First-principles data

Calculations on the (011) surface of BaBi2O6 (Fddd) (ending in O over O and Bi) with r2SCAN meta-GGA yield a filled surface states above valence top of 0.23 eV and a tensile surface stress averaged over directions of 0.4 N/m.
With DFT (PBEsol), we obtain for orthorhombic LaPdSi2 (Cmcm, no. 63) a formation energy of -0.93 eV/atom.
Calculations on trigonal LiMo3Se3 (P-3, no. 147) with HSE06 hybrid DFT yield a calculated band gap of 0.44 eV.
With r2SCAN meta-GGA, we obtain for a neutral O vacancy in VW4O12 (Immm) (O-rich) a formation energy of 4.91 eV.
With r²SCAN+rVV10, we obtain for the R-3m Bi(01-12)/P63mc AlN(10-10) interface (remark: this method failed a lab check: work of separation) a work of separation of 0.85 J/m².
With PBEsol+D3(BJ), we obtain for BeZnSn2As4 (I-4) (remark: doubtful: it includes the strain energy of another functional's geometry) a formation energy of -0.10 eV/atom.
Calculations on hexagonal CaP (P-62m, no. 189) with r2SCAN meta-GGA yield a r2SCAN gap without the coupling of 0.61 eV.
Calculations on the H_i defect in orthorhombic Na3AgO2 (Ibam, no. 72) with HSE06 hybrid DFT yield a transition level above valence band (+1/0) of 1.55 eV, a transition level below conduction band (+1/0) of 0.72 eV, a transition level above valence band (0/-1) of 2.09 eV and a transition level below conduction band (0/-1) of 0.19 eV.